We ran PET-OMAD-S+D3(BJ) (machine-learned potential) on ordered Cd0.6Mg0.4S0.2Te0.8 [R3m] and found that its cell volume (hexagonal axes, 30 atoms) is 916.4 Å³. We ran r2SCAN+U+rVV10 on Br8 Ge3 Mn1 [R-3m] and found that its volume of the conventional unit cell (hexagonal axes, Z = 3) is 1034 Å³ and its volume per atom is 28.73 Å³. We ran r2SCAN meta-GGA on N2 O1 Sc1 Ta1 [Pmc2_1] and found that its unit cell volume (10 atoms) is 120.6 Å³. When AgIn3Sn [Fmmm] is calculated with r2SCAN meta-GGA, the unit cell volume is 1017 Å³, the number of formula units Z is 8 and the volume per atom is 25.42 Å³. We ran r2SCAN meta-GGA on Mg1 Rh3 Y3 Zn2 [Amm2] and found that its cell volume (18 atoms) is 347.6 Å³. When Lu1 N3 W1 [Ama2] is calculated with PET-OMAD-S (machine-learned potential), the unit cell volume is 278.9 Å³ and the number of atoms in the cell is 20. When I4 Mg1 V1 [P2/m] is calculated with HSE06+D3(BJ), the cell volume V (Z = 1) is 187.1 Å³. When Fe1 O6 Ta1 Zn2 [R3] is calculated with r2SCAN meta-GGA, the conventional cell volume (hexagonal axes) is 319.5 Å³ and the number of atoms in the cell is 30. We ran DFT (PBEsol) on Ag3 W5 [C2/m] and found that its cell volume (Z = 2) is 256.3 Å³. We ran r2SCAN+D4 on Lu2SiBr2 [P-3m1] and found that its conventional cell volume (5 atoms) is 136.4 Å³. We ran HSEsol on CsCl-type cobalt monosilicide and found that its volume of the conventional unit cell is 20.51 Å³ and its number of atoms in the cell is 2. When Al5 Pt3 [Cmmm] is calculated with r2SCAN meta-GGA, the unit cell volume is 233.0 Å³ and the number of atoms in the cell is 16. When ordered In2.5Al0.5As0.5P3.5 [R3m] is calculated with DFT (PBEsol), the unit cell volume (hexagonal axes, 42 atoms) is 1015 Å³. When O9 Ru1 Sr3 Ti2 [P-3m1] is calculated with r2SCAN meta-GGA, the volume of the unit cell (Z = 1) is 179.6 Å³. When Ba1 Cd2 P2 [I4/mmm] is calculated with SCAN+rVV10, the unit cell volume (10 atoms) is 245.0 Å³. When Al1 Li2 Se4 Tl1 [I-4] is calculated with DFT (PBEsol), the volume of the unit cell is 396.4 Å³, the number of formula units Z is 2 and the volume per atom is 24.77 Å³. We ran DFT (PBEsol) on Au2 Cs3 Na1 Sb2 [Pm] and found that its volume of the conventional unit cell is 296.9 Å³ and its number of formula units Z is 1. We ran r2SCAN+U on Cu16 La7 O32 Pb1 [P1] and found that its unit-cell volume is 666.4 Å³ and its number of atoms in the cell is 56. We ran r2SCAN meta-GGA on S1 Se3 Te3 Y4 [C2] and found that its volume of the unit cell is 650.7 Å³ and its number of formula units Z is 2. When InGa4As2P3 [P1] is calculated with PET-OMat-S+D3(BJ) (machine-learned potential), the unit-cell volume (10 atoms) is 222.3 Å³. When RhZr7Sn15WO48 [P1] is calculated with r2SCAN meta-GGA, the unit cell volume (72 atoms) is 882.7 Å³. When Pt2 S6 Sn1 [P-31m] is calculated with HSE06+D3, the cell volume is 175.7 Å³, the number of formula units Z is 1 and the volume per atom is 19.52 Å³. When Ga2 Ru1 Ti6 [P-62m] is calculated with r2SCAN+rVV10, the volume of the conventional unit cell (Z = 1) is 145.4 Å³ and the volume per atom is 16.15 Å³. We ran MACE-MPA-0 (machine-learned potential) on Ge1 Pd4 [P2/m] and found that its unit cell volume is 81.25 Å³ and its number of atoms in the cell is 5.